Simulation summary

formula & space group & theory & calculated band gap [eV] \\
\hline
WZr$_{2}$Ge$_{2}$ & P4/mbm & r²SCAN & 0.00 \\